DFT results

## IrPtP in F-43m, cubic
r2SCAN results
energy above hull: 131 meV/atom
cohesive energy: 5.75 eV/atom
states at Fermi level: 0.64 per eV per atom
unenhanced Sommerfeld coefficient: 4.53 mJ/(mol K²)
density: 15.68 g/cm³
formation energy with spin-orbit coupling: -0.328 eV/atom

## MnAu3In in P2_1/m, monoclinic
r2SCAN results
energy above hull: 79 meV/atom
cohesive energy: 3.39 eV/atom
states at Fermi level: 0.32 per eV per atom
unenhanced Sommerfeld coefficient: 3.75 mJ/(mol K²)
density: 13.41 g/cm³
formation energy with spin-orbit coupling: -0.218 eV/atom

## Mn5Ir in Amm2, orthorhombic
r2SCAN results
energy above hull: 29 meV/atom
cohesive energy: 4.09 eV/atom
states at Fermi level: 0.72 per eV per atom
unenhanced Sommerfeld coefficient: 10.20 mJ/(mol K²)
density: 9.10 g/cm³
formation energy with spin-orbit coupling: -0.213 eV/atom

## Ti2MnSi2 in Immm
r2SCAN results
energy above hull: 53 meV/atom
cohesive energy: 5.05 eV/atom
states at Fermi level: 0.29 per eV per atom
unenhanced Sommerfeld coefficient: 3.45 mJ/(mol K²)
density: 4.74 g/cm³

## Sr2Rh5Cu12 in R-3m, rhombohedral
r2SCAN results
energy above hull: 26 meV/atom
cohesive energy: 4.15 eV/atom
states at Fermi level: 0.48 per eV per atom
unenhanced Sommerfeld coefficient: 21.3 mJ/(mol K²)
density: 8.57 g/cm³

## CaLa2Cu in P4mm, tetragonal
r2SCAN results
energy above hull: 77 meV/atom
cohesive energy: 3.47 eV/atom
states at Fermi level: 1.04 per eV per atom
unenhanced Sommerfeld coefficient: 9.84 mJ/(mol K²)
density: 5.10 g/cm³

## Ho2Zn17 in P6_3/mmc, hexagonal
r2SCAN results
energy above hull: 0.0 meV/atom
states at Fermi level: 0.23 per eV per atom
unenhanced Sommerfeld coefficient: 10.5 mJ/(mol K²)
density: 8.22 g/cm³

## PdTi6N4 in Cmcm
r2SCAN results
energy above hull: 29 meV/atom
cohesive energy: 6.24 eV/atom
states at Fermi level: 0.44 per eV per atom
unenhanced Sommerfeld coefficient: 11.3 mJ/(mol K²)
density: 5.97 g/cm³

## AgHg2InSe4 in Cm, monoclinic
r²SCAN+rVV10 results
energy above hull: 29 meV/atom
cohesive energy: 2.61 eV/atom
states at Fermi level: 0.007 per eV per atom
unenhanced Sommerfeld coefficient: 0.128 mJ/(mol K²)
density: 6.93 g/cm³
formation energy with spin-orbit coupling: -0.352 eV/atom

## LaAu2Zn4 in Cmmm, orthorhombic
r2SCAN results
energy above hull: 44 meV/atom
cohesive energy: 2.83 eV/atom
states at Fermi level: 0.40 per eV per atom
unenhanced Sommerfeld coefficient: 6.58 mJ/(mol K²)
density: 9.96 g/cm³
formation energy with spin-orbit coupling: -0.464 eV/atom

## BaInGe in P3m1
r2SCAN results
energy above hull: 31 meV/atom
cohesive energy: 3.38 eV/atom
states at Fermi level: 0.41 per eV per atom
unenhanced Sommerfeld coefficient: 2.91 mJ/(mol K²)
density: 5.66 g/cm³

## IrPtAl2 in P4/mmm, tetragonal
r2SCAN results
energy above hull: 89 meV/atom
cohesive energy: 5.98 eV/atom
states at Fermi level: 0.29 per eV per atom
unenhanced Sommerfeld coefficient: 2.76 mJ/(mol K²)
density: 13.16 g/cm³
formation energy with spin-orbit coupling: -0.952 eV/atom

## LaCoAg in Pmma, orthorhombic
r2SCAN results
energy above hull: 82 meV/atom
cohesive energy: 3.94 eV/atom
states at Fermi level: 0.55 per eV per atom
unenhanced Sommerfeld coefficient: 3.84 mJ/(mol K²)
density: 7.42 g/cm³

## NbRh5Zn4 in P4/mmm, tetragonal
r2SCAN results
energy above hull: 94 meV/atom
cohesive energy: 4.43 eV/atom
states at Fermi level: 0.55 per eV per atom
unenhanced Sommerfeld coefficient: 13.0 mJ/(mol K²)
density: 10.38 g/cm³

## La3FeIn in Pm-3m, cubic
r2SCAN results
energy above hull: 152 meV/atom
cohesive energy: 3.93 eV/atom
states at Fermi level: 0.90 per eV per atom
unenhanced Sommerfeld coefficient: 10.55 mJ/(mol K²)
density: 6.73 g/cm³

## Y6RhZn5 in Cmmm
r2SCAN results
energy above hull: 0.0 meV/atom
cohesive energy: 3.61 eV/atom
states at Fermi level: 0.64 per eV per atom
unenhanced Sommerfeld coefficient: 18.0 mJ/(mol K²)
density: 6.04 g/cm³

## Fe2Pd2Au in C2/m, monoclinic
r2SCAN results
energy above hull: 43 meV/atom
cohesive energy: 4.28 eV/atom
states at Fermi level: 0.50 per eV per atom
unenhanced Sommerfeld coefficient: 5.85 mJ/(mol K²)
density: 11.88 g/cm³
formation energy with spin-orbit coupling: -0.093 eV/atom

## NbMn2Pt in P4/mmm
r2SCAN results
energy above hull: 75 meV/atom
cohesive energy: 5.04 eV/atom
states at Fermi level: 0.36 per eV per atom
unenhanced Sommerfeld coefficient: 3.36 mJ/(mol K²)
density: 11.02 g/cm³
formation energy with spin-orbit coupling: -0.393 eV/atom

## Ta6MnGa in Pm-3, cubic
r2SCAN results
energy above hull: 56 meV/atom
cohesive energy: 6.82 eV/atom
states at Fermi level: 0.64 per eV per atom
unenhanced Sommerfeld coefficient: 12.16 mJ/(mol K²)
density: 14.74 g/cm³
formation energy with spin-orbit coupling: -0.096 eV/atom

## NbPd6Pt2 in C2/m, monoclinic
r2SCAN results
energy above hull: 0.0 meV/atom
cohesive energy: 5.05 eV/atom
states at Fermi level: 0.71 per eV per atom
unenhanced Sommerfeld coefficient: 15.12 mJ/(mol K²)
density: 13.65 g/cm³
formation energy with spin-orbit coupling: -0.331 eV/atom

## full-Heusler Ni2MnAl
r2SCAN results
energy above hull: 0.0 meV/atom
cohesive energy: 4.53 eV/atom
states at Fermi level: 0.77 per eV per atom
unenhanced Sommerfeld coefficient: 7.24 mJ/(mol K²)
density: 6.91 g/cm³

## V2FePt8 in C2/m, monoclinic
r2SCAN results
energy above hull: 48 meV/atom
cohesive energy: 5.83 eV/atom
states at Fermi level: 0.79 per eV per atom
unenhanced Sommerfeld coefficient: 20.5 mJ/(mol K²)
density: 17.63 g/cm³
formation energy with spin-orbit coupling: -0.408 eV/atom

## HfMnAs2 in P-3m1, trigonal
r2SCAN results
energy above hull: 31 meV/atom
cohesive energy: 4.64 eV/atom
states at Fermi level: 0.27 per eV per atom
unenhanced Sommerfeld coefficient: 2.56 mJ/(mol K²)
density: 8.38 g/cm³
formation energy with spin-orbit coupling: -0.801 eV/atom

## Rb4NaMn3Br12 in Im-3m
r²SCAN+U+rVV10 results
energy above hull: 27 meV/atom
states at Fermi level: 0.25 per eV per atom
unenhanced Sommerfeld coefficient: 11.6 mJ/(mol K²)
density: 4.05 g/cm³